Computed values

compound  space group  functional  plasma energy [eV]  rms Fermi velocity ⟨v_F²⟩^(1/2) [×10⁵ m/s]  product of resistivity and mean free path [×10⁻¹⁶ Ω m²]  lowest free-carrier plasma energy [eV]  maximum plasma frequency [eV]  ρ × λ (best axis) [×10⁻¹⁶ Ω m²]
tetragonal Fe$_{2}$Ni$_{9}$Ag  P4/mmm  r2SCAN  6.12  5.01  8.89  5.81  6.26  7.89